PBE0 gives P on Si's site next to Si on N's site in β-Si3N4 (P63/m) (remark: P_Si–Si_N(0) can rearrange into a lower defect; P_Si–Si_N can rearrange into a lower defect) a binding energy ((P_Si–Si_N)^0 from P_Si^+ + Si_N^-, positive = bound) of 2.83 eV.

HSE06 hybrid DFT predicts that a N–F defect pair (N_C–F_C) in 4H-silicon carbide (P63mc) has a binding energy (Fermi level in the middle of the gap, positive = bound) of -0.26 eV, a binding energy (Fermi level at the conduction band minimum, positive = bound) of 1.34 eV and a binding energy (neutral pair from neutral constituents, positive = bound) of 1.33 eV.